First-principles data

| compound | space group | case | functional | plasma frequency (r2SCAN, with any SOC correction) [eV] |
|---|---|---|---|---|
| NiAs-type ScTe | - | spin-orbit: if heavy | the bands' velocities (r2SCAN, with PBEsol's spin-orbit correction) | 3.12 |
| Zr5Sn2C3 | R-3m | - | the bands' velocities (r2SCAN, with PBEsol's spin-orbit correction) | 4.37 |